DFT results

DFT (r2SCAN) run on HfCo₃Al₂ in P3̄m1 finished: bulk modulus = 164 GPa
r2SCAN+rVV10 run on CoZr₆Br₁₅ in Im3̄m finished: bulk modulus = 33 GPa
DFT (r2SCAN) run on Ti3NbMn2 in P4/mmm finished: bulk modulus = 125 GPa
r2SCAN+rVV10 run on GeAs in R3m finished: bulk modulus = 36 GPa
DFT (r2SCAN) run on HfMnCo₂ in P4/mmm finished: bulk modulus = 166 GPa
r2SCAN+rVV10 run on LaYTeSe in R3m finished: bulk modulus = 70 GPa
DFT (PBEsol) run on MgTi₅N₆ in C2/m finished: bulk modulus = 276 GPa
DFT (r2SCAN) run on SrSc₄Au₅ in P4/mmm finished: bulk modulus = 96 GPa
DFT (r2SCAN) run on Al3Se in R-3m finished: bulk modulus = 65 GPa
DFT (r2SCAN) run on V₂FePd₆ in Fmmm finished: bulk modulus = 173 GPa
DFT (r2SCAN) run on Ca₂RhCuGa in Imm2 finished: bulk modulus = 66 GPa
DFT (r2SCAN) run on ThSF₂ in Pmmn finished: bulk modulus = 126 GPa